Calculated properties

## AuCuSn2 (P-3m1)
DFT-PBEsol results
cell volume (4 atoms): 81.15 Å³
volume per atom: 20.29 Å³

## Co3Ni5 (P2/m, no. 10)
DFT-PBEsol results
conventional cell volume: 83.12 Å³
number of atoms in the cell: 8

## orthorhombic silicon diselenide (Ibam, no. 72)
r²SCAN+D4 results
unit cell volume: 341.3 Å³
number of formula units Z: 4

## tilasite (AsCaFMgO4)
PET-MAD-S 1.6 (machine-learned potential) results
unit cell volume (Z = 4): 388.7 Å³

## Cu2O2Sr (I4_1/amd, no. 141)
r²SCAN+U results
unit cell volume (20 atoms): 290.4 Å³

## half-Heusler BiPdSc
r²SCAN+rVV10 results
unit-cell volume (12 atoms): 267.4 Å³

## PdZnZr4 (I422, no. 97)
DFT-r2SCAN results
unit cell volume: 240.8 Å³
number of formula units Z: 2

## Cl7MoTc (P2_1/c, no. 14)
r²SCAN+U+rVV10 results
cell volume V (Z = 4): 863.6 Å³

## antiperovskite Ca3OPb
DFT (LDA) results
unit cell volume: 106.3 Å³
number of atoms in the cell: 5

## LaY14Zr (P4/mmm, no. 123)
DFT-r2SCAN results
cell volume V (16 atoms): 528.2 Å³
volume per atom: 33.01 Å³

## Ca2O4Zr (Pbam, no. 55)
DFT-r2SCAN results
unit cell volume: 185.1 Å³
number of formula units Z: 2

## F17Pb4Y3 (R-3, no. 148)
r²SCAN+rVV10 results
conventional cell volume (hexagonal axes): 1973 Å³
number of formula units Z: 6

## FeTa2W (P4/mmm, no. 123)
DFT-PBEsol results
volume of the conventional unit cell: 61.21 Å³
number of atoms in the cell: 4

## Co7Fe2 (P-62m, no. 189)
PET-OMat-S (machine-learned potential) results
unit cell volume (Z = 1): 99.39 Å³

## Ir2V (Pnma, no. 62)
DFT-r2SCAN results
cell volume V (12 atoms): 165.8 Å³

## CaMg3O4 (Cmmm)
DFT-PBEsol results
unit cell volume (Z = 2): 167.2 Å³

## Ga2Si2O7 (C2/m)
DFT-r2SCAN results
volume of the conventional unit cell (22 atoms): 229.1 Å³

## MoTa2 (I4/mmm, no. 139)
DFT-r2SCAN results
unit-cell volume: 102.7 Å³
number of formula units Z: 2

## AuInZr (F-43m, no. 216)
HSEsol results
conventional cell volume: 262.5 Å³
number of formula units Z: 4

## Ta3NbRh4 (I4/mmm)
DFT (LDA) results
cell volume V: 240.7 Å³
number of formula units Z: 2

## TiBe12 (I4/mmm)
r²SCAN+D4 results
unit cell volume (26 atoms): 221.0 Å³
volume per atom: 8.500 Å³

## cerussite (lead carbonate) (Pnma, no. 62)
HSE06+D3 results
unit cell volume (Z = 4): 268.0 Å³

## HfRe (Pm-3m)
r²SCAN+SOC results
conventional cell volume: 34.80 Å³
number of atoms in the cell: 2
volume per atom: 17.40 Å³

## NbNiO4 (P2/c, no. 13)
CHGNet 0.3.0 (machine-learned potential) results
conventional cell volume: 134.6 Å³
number of formula units Z: 2